{"compound": "AgAuZnSiS4", "space_group": "#82", "method": "PET-OMAD-S (machine-learned potential)", "cell volume [Å³]": 321.4, "number of formula units Z": 2}
{"compound": "Si7Se12S2", "space_group": "#82", "method": "HSE06", "cell volume [Å³]": 1866, "number of formula units Z": 2, "volume per atom [Å³]": 44.44}
{"compound": "LaGaBr", "space_group": "#164", "method": "r2SCAN+rVV10", "cell volume [Å³]": 175.1, "number of atoms in the cell": 6, "volume per atom [Å³]": 29.18}
{"compound": "zinc-blende GaSb", "space_group": "F-43m", "method": "PBEsol", "cell volume [Å³]": 228.4, "number of atoms in the cell": 8}
{"compound": "RhSn2", "space_group": "#140", "method": "PBEsol", "cell volume [Å³]": 232.3, "number of formula units Z": 4}
{"compound": "LiMoC2", "space_group": "#166", "method": "PET-OMAD-S (machine-learned potential)", "cell volume (hexagonal axes) [Å³]": 121.7, "number of formula units Z": 3}
{"compound": "silicon carbide", "space_group": "#156", "method": "r2SCAN+rVV10", "cell volume [Å³]": 65.86, "number of formula units Z": 3}
{"compound": "NaKMg2BiSb", "space_group": "Aem2", "method": "r²SCAN", "cell volume (48 atoms) [Å³]": 1472}
{"compound": "C", "space_group": "Fd-3m", "method": "RPBE", "cell volume [Å³]": 46.19, "number of atoms in the cell": 8}
{"compound": "Zr2Sn", "space_group": "#194", "method": "PBEsol", "cell volume (6 atoms) [Å³]": 128.4}
{"compound": "Sr2CdAs2", "space_group": "#36", "method": "r²SCAN", "cell volume [Å³]": 580.0, "number of formula units Z": 4, "volume per atom [Å³]": 29.00}
{"compound": "HfWN2", "space_group": "P-3m1", "method": "SevenNet-l3i5 (machine-learned potential)", "cell volume [Å³]": 45.13, "number of formula units Z": 1}
{"compound": "CsCu4Se3", "space_group": "#123", "method": "PBE", "cell volume (Z = 1) [Å³]": 177.0}
{"compound": "VW4", "space_group": "#139", "method": "r²SCAN", "cell volume [Å³]": 153.4, "number of atoms in the cell": 10}
{"compound": "CaIrGa3Al", "space_group": "#51", "method": "r²SCAN", "cell volume (12 atoms) [Å³]": 220.3}
{"compound": "InNbO4", "space_group": "P2/c", "method": "PET-OMAD-S (machine-learned potential)", "cell volume (Z = 2) [Å³]": 144.9}
{"compound": "Au2PbP2", "space_group": "#63", "method": "PET-OMat-S (machine-learned potential)", "cell volume [Å³]": 433.5, "number of formula units Z": 4}
{"compound": "SrPd2Bi2", "space_group": "#139", "method": "r²SCAN", "cell volume [Å³]": 262.1, "number of atoms in the cell": 10}
{"compound": "InAlSb2", "space_group": "#160", "method": "PET-MAD-S 1.6 (machine-learned potential)", "cell volume (hexagonal axes) [Å³]": 385.6, "number of formula units Z": 3}
{"compound": "ordered LaBr0.25Cl0.75", "space_group": "#139", "method": "r2SCAN+rVV10", "cell volume (16 atoms) [Å³]": 407.0}
{"compound": "Ti4Ru2Fe4Ir2Zn3Ga", "space_group": "#42", "method": "MACE-MPA-0 (machine-learned potential)", "cell volume [Å³]": 871.2, "number of atoms in the cell": 64}
{"compound": "Mn2Ga3", "space_group": "P-3m1", "method": "LDA", "cell volume [Å³]": 69.26, "number of formula units Z": 1}
{"compound": "BiAlPAs", "space_group": "Pmm2", "method": "PBE", "cell volume [Å³]": 113.2, "number of formula units Z": 1}
{"compound": "PdCo2IrSi8", "space_group": "#10", "method": "LDA", "cell volume (12 atoms) [Å³]": 163.8}
{"compound": "Rh5RuAl6", "space_group": "Cmmm", "method": "MS0", "cell volume [Å³]": 314.6, "number of atoms in the cell": 24}
{"compound": "TaNbP2", "space_group": "Imm2", "method": "PET-OMat-S (machine-learned potential)", "cell volume (8 atoms) [Å³]": 128.4}
{"compound": "Au3InBi", "space_group": "#14", "method": "r2SCAN+rVV10", "cell volume (20 atoms) [Å³]": 444.2, "volume per atom [Å³]": 22.21}
{"compound": "AuIrS4", "space_group": "#10", "method": "r²SCAN", "cell volume (Z = 1) [Å³]": 113.6}
{"compound": "Sr2ScTaO6", "space_group": "#123", "method": "PW91", "cell volume [Å³]": 136.1, "number of formula units Z": 1}
{"compound": "FeCoRuAl", "space_group": "#216", "method": "r²SCAN", "cell volume (Z = 4) [Å³]": 198.2, "volume per atom [Å³]": 12.39}
{"compound": "wurtzite gallium nitride", "space_group": "#186", "method": "LDA", "cell volume (4 atoms) [Å³]": 46.03}
{"compound": "NaYSSe", "space_group": "#160", "method": "AM05", "cell volume (hexagonal axes) [Å³]": 285.8, "number of atoms in the cell": 12}